First-principles data

At the r2SCAN level, the Zr-Au-Zn compound Zr$_2$AuZn (P4/mmm) shows a Zr 4d PDOS at E$_F$ (states/eV/Zr atom) of 1.40, an Au 5d PDOS at E$_F$ (states/eV/Au atom) of 0.15 and a Zn 3d PDOS at E$_F$ (states/eV/Zn atom) of 0.025.
At the r2SCAN+rVV10 level, Ge$_2$Se$_3$ (R$\bar{3}$m) shows a Ge 4s PDOS at E$_F$ (states/eV/Ge atom) of 0.30, a Ge 4p PDOS at E$_F$ (states/eV/Ge atom) of 0.088 and a Se 4p PDOS at E$_F$ (states/eV/Se atom) of 0.44.
According to r2SCAN, the W-Ni-Ir compound W$_3$Ni$_2$Ir$_2$ (Cmmm) has a W 5d PDOS at E$_F$ (states/eV/W atom) of 0.54, a Ni 3d PDOS at E$_F$ (states/eV/Ni atom) of 0.52 and an Ir 5d PDOS at E$_F$ (states/eV/Ir atom) of 0.35.
According to r2SCAN, the La-Au-Zn compound La$_3$Au$_4$Zn$_4$ (Immm) has a La 5d PDOS at E$_F$ (states/eV/La atom) of 0.93, a La 4f PDOS at E$_F$ (states/eV/La atom) of 0.13, an Au 5d PDOS at E$_F$ (states/eV/Au atom) of 0.054 and a Zn 3d PDOS at E$_F$ (states/eV/Zn atom) of 0.007.
According to r2SCAN, the W-Fe compound W$_8$Fe (I4/mmm) has a W 5d PDOS at E$_F$ (states/eV/W atom) of 0.26 and a Fe 3d PDOS at E$_F$ (states/eV/Fe atom) of 0.23.
According to r2SCAN, the Cr-Mn-Co compound CrMnCo$_2$ (P4/mmm) has a Cr 3d PDOS at E$_F$ (states/eV/Cr atom) of 0.40, a Mn 3d PDOS at E$_F$ (states/eV/Mn atom) of 0.30 and a Co 3d PDOS at E$_F$ (states/eV/Co atom) of 0.83.
At the r2SCAN level, ScPd3Ga3 (R-3) shows a Sc 3d PDOS at E$_F$ (states/eV/Sc atom) of 0.48, a Pd 4d PDOS at E$_F$ (states/eV/Pd atom) of 0.14, a Ga 4s PDOS at E$_F$ (states/eV/Ga atom) of 0.035 and a Ga 4p PDOS at E$_F$ (states/eV/Ga atom) of 0.25.
According to r2SCAN, EuZnSi (P63/mmc) has a Eu 5d PDOS at E$_F$ (states/eV/Eu atom) of 0.44, a Eu 4f PDOS at E$_F$ (states/eV/Eu atom) of 1.17, a Zn 3d PDOS at E$_F$ (states/eV/Zn atom) of 0.009 and a Si 3p PDOS at E$_F$ (states/eV/Si atom) of 0.21.
At the r2SCAN level, the Pd-Au compound Pd$_2$Au$_{13}$ (P$\bar{1}$) shows a Pd 4d PDOS at E$_F$ (states/eV/Pd atom) of 0.35 and an Au 5d PDOS at E$_F$ (states/eV/Au atom) of 0.086.
According to r2SCAN, rhodium disulfide (Pa$\bar{3}$) has a Rh 4d PDOS at E$_F$ (states/eV/Rh atom) of 0.90 and a S 3p PDOS at E$_F$ (states/eV/S atom) of 0.27.
At the r2SCAN level, bilayer ruthenate Ca$_3$Ru$_2$O$_7$ shows a Ca 3d PDOS at E$_F$ (states/eV/Ca atom) of 0.029, a Ru 4d PDOS at E$_F$ (states/eV/Ru atom) of 1.21 and an O 2p PDOS at E$_F$ (states/eV/O atom) of 0.14.
According to r2SCAN, barium silver fluoride (Ba$_4$Ag$_6$F$_{19}$) (I23) has an Ag 4d PDOS at E$_F$ (states/eV/Ag atom) of 0.68, a Ba 5d PDOS at E$_F$ (states/eV/Ba atom) of 0.014 and a F 2p PDOS at E$_F$ (states/eV/F atom) of 0.13.
At the r2SCAN level, Zr$_6$CO$_2$N$_3$ (C2/m) shows a Zr 4d PDOS at E$_F$ (states/eV/Zr atom) of 0.59, a C 2p PDOS at E$_F$ (states/eV/C atom) of 0.11, an O 2p PDOS at E$_F$ (states/eV/O atom) of 0.090 and a N 2p PDOS at E$_F$ (states/eV/N atom) of 0.11.
At the r2SCAN level, the Ca-Ag-Al compound CaAg$_4$Al$_8$ (I4/mmm) shows a Ca 3d PDOS at E$_F$ (states/eV/Ca atom) of 0.30, an Ag 4d PDOS at E$_F$ (states/eV/Ag atom) of 0.055 and an Al 3p PDOS at E$_F$ (states/eV/Al atom) of 0.20.
At the r2SCAN+rVV10 level, MnCl6F2 (C2/m) shows a Mn 3d PDOS at E$_F$ (states/eV/Mn atom) of 0.66, a Cl 3p PDOS at E$_F$ (states/eV/Cl atom) of 0.41 and a F 2p PDOS at E$_F$ (states/eV/F atom) of 0.17.
According to r2SCAN, MgZr4InN2 (P-6m2) has a Zr 4d PDOS at E$_F$ (states/eV/Zr atom) of 0.84, an In 5s PDOS at E$_F$ (states/eV/In atom) of 0.028, an In 5p PDOS at E$_F$ (states/eV/In atom) of 0.17 and a N 2p PDOS at E$_F$ (states/eV/N atom) of 0.062.
According to r2SCAN+rVV10, Sc3I7Cl (Cm) has a Sc 3d PDOS at E$_F$ (states/eV/Sc atom) of 1.23, an I 5p PDOS at E$_F$ (states/eV/I atom) of 0.033 and a Cl 3p PDOS at E$_F$ (states/eV/Cl atom) of 0.054.
According to r2SCAN, Zr$_4$CO (Pnc2) has a Zr 4d PDOS at E$_F$ (states/eV/Zr atom) of 0.81, a C 2p PDOS at E$_F$ (states/eV/C atom) of 0.19 and an O 2p PDOS at E$_F$ (states/eV/O atom) of 0.074.
According to r2SCAN+rVV10, La$_4$SBr$_5$ (C2/m) has a La 5d PDOS at E$_F$ (states/eV/La atom) of 0.45, a La 4f PDOS at E$_F$ (states/eV/La atom) of 0.10, a S 3p PDOS at E$_F$ (states/eV/S atom) of 0.016 and a Br 4p PDOS at E$_F$ (states/eV/Br atom) of 0.018.
At the r2SCAN level, hafnium gold antimonide (Hf$_6$AuSb$_2$) (P$\bar{6}$2m) shows a Hf 5d PDOS at E$_F$ (states/eV/Hf atom) of 0.72, an Au 5d PDOS at E$_F$ (states/eV/Au atom) of 0.12, a Sb 5s PDOS at E$_F$ (states/eV/Sb atom) of 0.007 and a Sb 5p PDOS at E$_F$ (states/eV/Sb atom) of 0.062.
At the r2SCAN level, the Mg-Zr compound MgZr$_5$ (Cm) shows a Zr 4d PDOS at E$_F$ (states/eV/Zr atom) of 0.95.
At the r2SCAN level, niobium phosphide (Nb$_3$P) (I$\bar{4}$) shows a Nb 4d PDOS at E$_F$ (states/eV/Nb atom) of 0.76 and a P 3p PDOS at E$_F$ (states/eV/P atom) of 0.081.
According to r2SCAN, scandium iridium boride (Sc$_3$Ir$_7$B$_2$) (Cmmm) has a Sc 3d PDOS at E$_F$ (states/eV/Sc atom) of 0.26, an Ir 5d PDOS at E$_F$ (states/eV/Ir atom) of 0.56 and a B 2p PDOS at E$_F$ (states/eV/B atom) of 0.097.
According to r2SCAN, the Ir-Cu-Ga compound Ir$_2$CuGa$_2$ (P4/mbm) has an Ir 5d PDOS at E$_F$ (states/eV/Ir atom) of 0.39, a Cu 3d PDOS at E$_F$ (states/eV/Cu atom) of 0.15, a Ga 4s PDOS at E$_F$ (states/eV/Ga atom) of 0.017 and a Ga 4p PDOS at E$_F$ (states/eV/Ga atom) of 0.16.